Computed values

monoclinic La$_{4}$BiO$_{9}$S$_{3}$H (Pc) by DFT (r2SCAN) -> unit cell volume (36 atoms) 583.2 Å³